Formula	Space group	Theory	Unit-cell volume [Å³]	Number of atoms in the cell	Volume per atom [Å³]
tetragonal HfPd4Al	I4/mmm, no. 139	r²SCAN	364.8	24	15.20